DFT results

According to DFT (r2SCAN), AgGeSbO5 (space group C2/c) (calculated at 300 K) has a 50% quantile of the κ_L-weighted phonon frequency distribution for a 100 nm grain size of 88 cm-1 and a 90% quantile of the κ_L-weighted phonon frequency distribution for a 100 nm grain size of 313 cm-1.
At the HSE06 + spin-orbit coupling level, conduction-band electrons in TeSe (space group P1) shows a S at carrier concentration 1e+18 cm⁻³ and T = 300 K of -314 μV/K, a S at carrier concentration 1e+19 cm⁻³ and T = 300 K of -147 μV/K, a S at carrier concentration 1e+20 cm⁻³ and T = 300 K of -74 μV/K and a S at carrier concentration 1e+21 cm⁻³ and T = 300 K of -47 μV/K.
At the DFT (r2SCAN) level, Y3Ag3SnS8 (space group R-3m) shows a m_e* (∥ ab) of 0.32 m_e and an electron effective mass m_e* along the c direction of 2.5 m_e.
According to r²SCAN + spin-orbit coupling, holes in AgSc(SeO4)2 (space group C2/m) (remark: The holes are so heavy that they may hop rather than move in bands, which the calculation assumes) has a S at carrier concentration 1e+18 cm⁻³ and T = 300 K of 727 μV/K, a S at carrier concentration 1e+19 cm⁻³ and T = 300 K of 529 μV/K, a S at carrier concentration 1e+20 cm⁻³ and T = 300 K of 332 μV/K and a S at carrier concentration 1e+21 cm⁻³ and T = 300 K of 146 μV/K.